Simulation summary

Crystal	Symmetry	Theory	Result
MoRu3	P63/mmc	r2SCAN	sum of the 0 K compliance matrix elements S11 and S12 1.62 1/TPa; elastic compliance S13 at 0 K -0.52 1/TPa; elastic compliance S33 at 0 K 1.99 1/TPa
BaZnGe	P6₃/mmc	r2SCAN	sum of the 0 K compliance matrix elements S11 and S12 9.99 1/TPa; elastic compliance S13 at 0 K -3.39 1/TPa; elastic compliance S33 at 0 K 16.0 1/TPa
ScAlN2	Pmc21	r2SCAN	elastic compliance S11 at 0 K 5.52 1/TPa; elastic compliance S22 at 0 K 7.22 1/TPa; elastic compliance S33 at 0 K 18.3 1/TPa; elastic compliance S12 at 0 K -0.26 1/TPa; elastic compliance S13 at 0 K -4.41 1/TPa; elastic compliance S23 at 0 K -7.29 1/TPa
GaAl₃O₆	R3̄	r2SCAN	sum of the 0 K compliance matrix elements S11 and S12 1.77 1/TPa; elastic compliance S13 at 0 K -0.46 1/TPa; elastic compliance S33 at 0 K 2.43 1/TPa
Ga₃AlP₄	I4̄2m	r2SCAN	sum of the 0 K compliance matrix elements S11 and S12 6.82 1/TPa; elastic compliance S13 at 0 K -2.99 1/TPa; elastic compliance S33 at 0 K 9.81 1/TPa